First-principles data

Formula	Symmetry	Method	Magnetic moment [μB per atom]
Ca6RhBi2	P-62m, #189	r²SCAN+rVV10	0.20
TiAl5	P6_322, #182	r²SCAN	0.23
FeRu2(CO)6Cl6·3H2O	P-1, #2	r²SCAN+U+rVV10	0.13
Ag2SiO3(O2)	I4_1/a, #88	r²SCAN	0.00
La3Fe2O10	C2/m, #12	r²SCAN+U	0.47
Rb2Am3O6	C2/m, #12	r²SCAN	1.55
alpha-Ce3Al	-	vdW-DF-cx	0.28
MgCoTeO6	P312, #149	r²SCAN+U	0.00
YZr9O20	P1, #1	r²SCAN	0.03
Fe2ZnC	R-3m, #166	r²SCAN	0.00
Ce2FeO2S2	C2/m	r²SCAN	0.00
Na4SiSe4	Pnma, #62	r²SCAN+rVV10	0.00